Computed values

InSb [R3̄m] by DFT-PBEsol => volume of the unit cell (hexagonal axes, Z = 3) 164.9 Å³
Mo2CuRuNi2Ga2 [C222] by DFT-PBEsol => cell volume V 208.2 Å³, number of atoms in the cell 16
KTlInAlTe₄ [P4/nbm] by r²SCAN+rVV10 => conventional cell volume (Z = 2) 518.6 Å³
KNaTe [Pnma] by DFT (r2SCAN) => unit-cell volume (Z = 4) 406.7 Å³
Ba₃La [Pmm2] by hybrid DFT (HSE06) => unit cell volume 226.6 Å³, number of atoms in the cell 4, volume per atom 56.66 Å³
Sr₃EuSn₁₂O₁₆ [P6̄] by r²SCANh => volume of the unit cell 577.6 Å³, number of formula units Z 1, volume per atom 18.05 Å³
BiSb [P63mc] by AM05 => conventional cell volume (4 atoms) 165.6 Å³, volume per atom 41.41 Å³
Li₂NbOsO₆ [R3] by SevenNet-0 (machine-learned potential) => unit cell volume (hexagonal axes, Z = 3) 321.6 Å³, volume per atom 10.72 Å³